First-principles data

According to HSE06, lithium mercury iodide (LiHg<sub>2</sub>I) (space group Cmcm) has a computed band gap with SOC of 0.00 eV.
According to r2SCAN, intermetallic Ca<sub>12</sub>Au<sub>6</sub>Al (space group Im-3) has a computed band gap with SOC of 0.00 eV.
According to r2SCAN, manganese gold sulfide (MnAuS<sub>2</sub>) (space group R-3m) has a computed band gap with SOC of 0.00 eV.
According to HSE06, a disordered solid solution of Nb<sub>1.5</sub>V<sub>0.5</sub>O<sub>5</sub> (space group C2/c) has a computed band gap with SOC of 3.37 eV.
At the r²SCAN+rVV10 level, sodium manganese plutonium selenide (Na<sub>4</sub>MnPu<sub>3</sub>Se<sub>8</sub>) (space group R-3m) shows a computed band gap with SOC of 0.00 eV.
At the r2SCAN level, intermetallic K<sub>3</sub>NaMg<sub>2</sub>Pb<sub>2</sub> (space group Pm) shows a computed band gap with SOC of 0.00 eV.
According to HSE06, Mg<sub>7</sub>CaSi<sub>8</sub>As<sub>16</sub> (space group P1) has a computed band gap with SOC of 2.06 eV.
According to r2SCAN, intermetallic Pt<sub>5</sub>Cu<sub>3</sub> (space group R-3m) has a computed band gap with SOC of 0.00 eV.
At the r2SCAN level, intermetallic LaAu<sub>3</sub>Zn<sub>9</sub> (space group C2/m) shows a computed band gap with SOC of 0.00 eV.
According to r2SCAN, magnesium gold antimonide (Mg<sub>2</sub>Au<sub>8</sub>Sb) (space group C2/m) has a computed band gap with SOC of 0.00 eV.
At the r²SCAN+U level, Ce<sub>4</sub>CI<sub>2</sub>Br<sub>3</sub> (space group C2/m) shows a computed band gap with SOC of 0.00 eV.
At the HSE06 level, magnesium tin bismuth nitride (Mg<sub>4</sub>SnBiN) (space group Cmcm) shows a computed band gap with SOC of 0.00 eV.